Formula; Symmetry; System; Theory; Result
tetragonal Eu2BrClF2; P4mm; at T = 300 K; r2SCAN; "median speed (heat carriers along the best direction) 1.5 km/s; median lifetime (heat carriers along the best direction) 6.4 ps"
orthorhombic Al5As2PSe3; Pmm2; at T = 600 K; r2SCAN; "median speed (heat carriers along the best direction) 2.0 km/s; median lifetime (heat carriers along the best direction) 11 ps"
Na2CN2; C2/m; at 300 K; r2SCAN; median speed (heat carriers) 3.1 km/s
monoclinic SrMo3O6(PO4)2; P21/m; at T = 600 K; r²SCAN+U; "median speed (heat carriers) 2.5 km/s; median lifetime (heat carriers) 1.9 ps"
α-titanium nitride bromide; -; at T = 300 K; r²SCAN+rVV10; "median speed (heat carriers along the worst direction) 1.6 km/s; median lifetime (heat carriers along the worst direction) 59 ps"
tetragonal Na5Y4Si4O16F; I-4; at T = 300 K; r2SCAN; median speed (heat carriers) 3.3 km/s
tetragonal KMgAs; P4/nmm; at T = 300 K; r²SCAN+rVV10; "median speed (heat carriers along the best direction) 2.0 km/s; median lifetime (heat carriers along the best direction) 9.2 ps"
hexagonal ordered W0.5Mo0.5Se2; P-6m2; at T = 600 K; r²SCAN+rVV10; "median speed (heat carriers along the best direction) 2.3 km/s; median lifetime (heat carriers along the best direction) 19 ps"